Calculated properties

We ran r2SCAN+rVV10 with HSE06 band edges on a gallium selenide/WTeS heterobilayer (remark: this method failed a lab check: barrier for holes) and found that its barrier height for holes going from the bottom layer to the top layer is 0.312 eV. When a bismuth oxyiodide/gallium germanium telluride heterobilayer is calculated with r2SCAN+rVV10 with HSE06 band edges (remark: this method failed a lab check: barrier for holes), the barrier height for holes going from the bottom layer to the top layer is 1.587 eV. We ran r2SCAN+rVV10 with HSE06 band edges on Mo0.25W0.75Te2 on PtSTe (remark: this method failed a lab check: barrier for holes) and found that its barrier height for holes going from the bottom layer to the top layer is -0.085 eV. We ran r2SCAN+rVV10 with HSE06 band edges on MgAl2S4 on SnS2 (remark: this method failed a lab check: barrier for holes) and found that its barrier height for holes going from the bottom layer to the top layer is -1.44 eV. We ran r2SCAN+rVV10 with HSE06 band edges on a PtTeS/PtSSe heterobilayer (remark: this method failed a lab check: barrier for holes) and found that its barrier height for holes going from the bottom layer to the top layer is 0.257 eV.